formula & space group & case & theory & remark & result \\
\hline
SrY₂Se₄ & Pnma & - & r2SCAN and r2SCAN+rVV10 & - & max. polar LO freq. 258 1/cm \\
YVO4 & I41/amd & interstitial V & r2SCAN with HSE06 band edges & further charges may be stable & E_CBM - E(+4/+5) 4.32 eV; E_CBM - E(+3/+4) 3.53 eV; E(+2/+3) - E_VBM 2.10 eV; E_CBM - E(+2/+3) 2.39 eV \\
CaNiGe₃ & I4mm & - & r2SCAN & - & Ca 3d projected DOS at the Fermi level (states/eV per Ca atom) 0.14; Ni 3d projected DOS at the Fermi level (states/eV per Ni atom) 0.35; Ge 4s projected DOS at the Fermi level (states/eV per Ge atom) 0.045; Ge 4p projected DOS at the Fermi level (states/eV per Ge atom) 0.28 \\
Ba11Sb10 & Immm & - & r2SCAN+rVV10 & - & ε″ (interband, 0.5 eV) 0.26; ε″ (interband, 0.75 eV) 1.4; ε″ (interband, 1 eV) 3.9; ε″ (interband, 1.25 eV) 5.8; ε″ (interband, 1.5 eV) 7.4; ε″ (interband, 2 eV) 11 \\
GaSeS & P1̄ & - & rVV10 & - & volume 23.9 Å^3/atom \\
Ta6W5Al & Immm & - & r2SCAN & - & unscreened Drude plasma energy 4.56 eV; minimum Drude plasma frequency over polarization directions 4.22 eV; energy of the lowest-lying plasmon 23.10 eV; negative of the ratio of the real to the imaginary part of the permittivity at 633 nm 0.02; solar absorptance at zero transmittance 39 %; daylight transmittance of a 10 nm film 19 % \\
C6H16F4N2Si & P21 & - & r2SCAN+rVV10 & - & mean N Bader volume 8.4 Å3; mean H Bader volume 6.1 Å3; mean Si Bader volume 2.6 Å3; mean C Bader volume 8.2 Å3; mean F Bader volume 14.7 Å3 \\
AgCuIn₂Se₄ & I4̄2m & - & r2SCAN+rVV10 & - & average phonon frequency of the Ag atoms 77 1/cm; average phonon frequency of the Cu atoms 120 1/cm; average phonon frequency of the In atoms 120 1/cm; average phonon frequency of the Se atoms 152 1/cm \\
InGeSe₃ & P3̄1m & - & Boltzmann equation in r2SCAN+rVV10 & - & Wigner coherence term as a fraction of the total lattice thermal conductivity at 300 K (r2SCAN, Boltzmann transport) 3.65 %; κ_lat anisotropy (most conductive over least conductive direction) at T = 300 K in r2SCAN with a dispersion correction 3.58; 300 K lattice thermal conductivity (LTC) in the lowest-κ direction from r2SCAN Boltzmann transport calculations 1.28 W/(m·K); r2SCAN+vdW average phonon linewidth-to-frequency ratio at 300 K 1.9 %; isotropic average of the lattice thermal conductivity tensor at 300 K (Boltzmann transport, r2SCAN meta-GGA) 3.47 W/(m·K) \\
ZnTe & F-43m & +0.75% shear strain between [110] and [001] & r2SCAN & - & mean distance to the closest neighbouring atom 2.644 Å; shortest bond length from Te to its first coordination sphere 2.644 Å; largest Te–ligand distance in the first coordination shell 2.650 Å \\
RbCuScSe₃ & Cmcm & - & r2SCAN+rVV10 & - & principal EFG component Vzz at the Rb site 3.48 ×10²¹ V/m²; Rb quadrupolar asymmetry parameter ηQ 0.66; modulus of the rubidium nuclear quadrupole coupling e²Qq/h 11.2 MHz; maximum rubidium nuclear quadrupole resonance (NQR) frequency 6.01 MHz; principal EFG component Vzz at the Cu site -2.98 ×10²¹ V/m²; Cu quadrupolar asymmetry parameter ηQ 0.57 \\
LiSrCaMg₂AlN₄ & C2/m & - & r2SCAN & - & mass per unit volume 3.45 g cm⁻³; formation energy ΔEcp relative to the most competing phases 53 meV/atom; energy of cohesion 4.17 eV atom⁻¹ \\
Ti₆RuRh₅ & Immm & - & r2SCAN & - & Ti 3d projected DOS at the Fermi level (states/eV per Ti atom) 1.01; Ru 4d projected DOS at the Fermi level (states/eV per Ru atom) 0.30; Rh 4d projected DOS at the Fermi level (states/eV per Rh atom) 0.54 \\
sodium hexachlororhodate (Na₃RhCl₆) & P3̄1c & evaluated at temperature T = 300 K & r2SCAN & - & frequency below which phonons contribute 50% of κL in 100 nm grains 33 1/cm; frequency below which phonons contribute 90% of κL in 100 nm grains 125 1/cm \\
Cu₂MgSiTe₄ & I4̄2m & evaluated at temperature T = 300 K & r2SCAN+rVV10 & - & median heat-carrier MFP 110 nm; median group speed of heat-conducting phonon modes 1.9 km s⁻¹; median relaxation time τ of the heat carriers 52 ps \\
Ti₃Pt₂Ni & P2₁/m & - & PBEsol & - & θD from elastic constants 302.4 K \\